Simulation summary

[r2SCAN+U] Li2MnZrO4 (I-4m2): ρ_calc = 4.45 g/cm3, energy relative to competing phases = 19 meV atom⁻¹
[r²SCAN] SnSe2 (P21): ρ_calc = 4.520 g/cm3, average nearest-neighbor distance = 2.551 angstrom, lattice constant a = 6.337 angstrom, b lattice parameter = 10.93 angstrom, unit-cell parameter c = 6.633 angstrom, lattice angle β of the conventional cell = 117.8 ° [experiment: SnSe2 (trigonal, P-3m1): density 6.01 g/cm³]
[r2SCAN+rVV10] Ge0.38As0.19Se0.43 glass (remark: a learned potential made the glass): density d = 4.70 g/cm3
[GGA-PBEsol] MnRh2Pt6 (C2/m) (remark: not the ground state): ρ_calc = 18.30 g/cm3, average nearest-neighbor distance = 2.681 angstrom, lattice constant a = 11.63 angstrom, b lattice parameter = 3.852 angstrom, unit-cell parameter c = 6.120 angstrom, lattice angle β of the conventional cell = 108.7 °
[r2SCAN+rVV10] Bi0.61Al0.32Ge0.07O1.535 glass (remark: a learned potential made the glass): density d = 6.95 g/cm3
[r²SCAN] BiO2 (P63/mmc): ρ_calc = 3.69 g/cm3, energy relative to competing phases = 372 meV atom⁻¹, cohesive energy Ec = 3.35 eV atom⁻¹, DOS(EF) = 0.01 per eV per atom
[a learned potential] Ge0.2Si0.14Te0.383S0.277 glass: volumetric mass density = 3.809 g/cm3, number density = 30.112 atoms/nm³, average coordination number = 2.717
[r2SCAN+U+rVV10] Pb2MnO3 (Pmmn): ρ_calc = 8.04 g/cm3, energy relative to competing phases = 112 meV atom⁻¹
[r2SCAN+rVV10] Ca3PbTi4O12 (Pm): ρ_calc = 5.18 g/cm3, energy relative to competing phases = 17 meV atom⁻¹, cohesive energy Ec = 6.45 eV atom⁻¹
[r2SCAN+rVV10] aluminum lanthanum oxynitride glass (La/(Al+La) = 0.05, N/(N+O) = 0.5) (remark: a learned potential made the glass): density d = 3.38 g/cm3
[r²SCAN] Fe2GaSi (Fm-3m): ρ_calc = 7.89 g/cm3, energy relative to competing phases = 172 meV atom⁻¹, cohesive energy Ec = 4.24 eV atom⁻¹, DOS(EF) = 0.57 per eV per atom
[r²SCAN] KAlSe2 (R-3m): ρ_calc = 3.904 g/cm3, average nearest-neighbor distance = 2.765 angstrom, lattice constant a = 3.818 angstrom, unit-cell parameter c = 22.64 angstrom, avg. NN distance at the K site (6 neighbors) = 3.252 angstrom
[r2SCAN+rVV10] Sn0.54Ge0.3Ga0.16O1.92 glass (remark: a learned potential made the glass): volumetric mass density = 5.771 g/cm3, Young modulus = 95.198 GPa, mean cation coordination number = 5.233, average nearest-neighbor bond length = 1.974 angstrom, E_form = -1.750 eV atom⁻¹
[r²SCAN] ordered Zr0.25Ti0.75O2 (P2/c): ρ_calc = 4.79 g/cm3, energy relative to competing phases = 3 meV atom⁻¹, cohesive energy Ec = 6.97 eV atom⁻¹
[r2SCAN+rVV10] silicon aluminum yttrium boron oxynitride glass (Al/(Si+Al+Y+B) = 0.28, Y/(Si+Al+Y+B) = 0.25, B/(Si+Al+Y+B) = 0.08, N/(N+O) = 0.49) (remark: a learned potential made the glass): volumetric mass density = 3.588 g/cm3, Young modulus = 149.681 GPa, mean cation coordination number = 4.623, average nearest-neighbor bond length = 1.976 angstrom, E_form = -2.270 eV atom⁻¹
[r2SCAN+rVV10] YPt2Si2 (I4/mmm): ρ_calc = 10.49 g/cm3, energy relative to competing phases = 71 meV atom⁻¹, cohesive energy Ec = 6.34 eV atom⁻¹, DOS(EF) = 0.54 per eV per atom